PET-OMAD-S (machine-learned potential) run on hexagonal Si5C in P-6m2, -2% uniaxial strain along [1-100] finished: volume = 16.3 Å³/atom
HSE12 run on monoclinic GaAlS2Se in Cm (remark: without LO-TO splitting) finished: highest zone-center phonon frequency = 505 cm-1
r²SCAN+rVV10 run on cubic SrPd2 (111)/tetragonal CuAlS2 (103) finished: shortest distance across = 2.30 Å, interface dipole = -2.72 eV
r²SCAN run on cubic Tl2InNpO6 in Fm-3m finished: nearest neighbours (Np–O) = 2.03 Å, nearest neighbours (In–O) = 2.19 Å, nearest neighbours (Tl–O) = 2.98 Å
r²SCAN run on PaO2 in Fm-3m finished: unscreened plasma energy of free electrons = 3.15 eV, lowest plasmon = 2.02 eV, width of clear window above plasmon = 0.00 eV, plasmonic quality −ε1/ε2 at 633 nm = 0.46, sunlight absorbed by an opaque piece = 54 %, daylight through a 10 nm film = 84 %
r²SCAN run on tetragonal Ni9SnSi2 in P4/mmm finished: magnetisation = 0.042 T, spin polarisation at Fermi level = -52 %
r²SCAN run on orthorhombic Ni5CuIn2 in Pbam finished: resistivity times mean free path along worst axis = 16.0 ×10⁻¹⁶ Ω m², spin polarisation of current = 31 %
r²SCAN run on tetragonal Sc2RhAu in P4/mmm finished: reflectance (450 nm) = 28 %, reflectance (550 nm) = 37 %, reflectance (633 nm) = 53 %, reflectance (650 nm) = 55 %